Simulation summary

r²SCAN predicts that CuCo2Al3 (No. 139) has a conventional cell volume (24 atoms) of 282.6 Å³.
r2SCAN+rVV10 predicts that LiMgN (No. 70) has a volume of the conventional unit cell of 502.1 Å³, a number of atoms in the cell of 48 and a volume per atom of 10.46 Å³.
GFN1-xTB (tight binding) gives BeSe (No. 194) a cell volume of 60.55 Å³ and a number of atoms in the cell of 4.
SevenNet-0 (machine-learned potential) gives PdPt3Ge2Si2 (No. 6) a conventional cell volume (8 atoms) of 128.7 Å³ and a volume per atom of 16.09 Å³.
SevenNet-l3i5+D3(BJ) (machine-learned potential) gives GaIn2Sb3 (No. 9) a volume of the conventional unit cell (Z = 4) of 783.7 Å³ and a volume per atom of 32.66 Å³.
PBEsol gives KO2Cl (No. 63) a cell volume V (16 atoms) of 285.6 Å³ and a volume per atom of 17.85 Å³.
r²SCAN predicts that TaWRe2P4 (No. 42) has a cell volume (32 atoms) of 463.7 Å³.
PBE+D3(BJ) gives AlB5N6 (No. 38) a cell volume V (24 atoms) of 235.9 Å³ and a volume per atom of 9.830 Å³.
r²SCAN predicts that La3Sb2Se3 (No. 139) has a volume of the unit cell (Z = 2) of 469.0 Å³.
r2SCAN+D4 predicts that 3R-WS2 (R3m) has a unit-cell volume (hexagonal axes, Z = 3) of 164.1 Å³ and a volume per atom of 18.23 Å³.
r2SCAN+rVV10 gives La2Ce2O7 (No. 227) a unit cell volume of 1388 Å³ and a number of formula units Z of 8.
r²SCAN gives Sc2HfGa2 (No. 127) a cell volume V of 198.8 Å³ and a number of formula units Z of 2.
PBE+D3(BJ) gives VSnSe4 (No. 10) a unit cell volume of 134.3 Å³ and a number of formula units Z of 1.
r²SCAN predicts that Li5InO4 (No. 12) has a unit-cell volume of 211.9 Å³, a number of formula units Z of 2 and a volume per atom of 10.60 Å³.
r2SCAN+rVV10 predicts that Hf4Zn2N (No. 227) has a unit cell volume (112 atoms) of 1831 Å³.
PBEsol predicts that HfNiGa (No. 189) has a volume of the unit cell (9 atoms) of 134.0 Å³.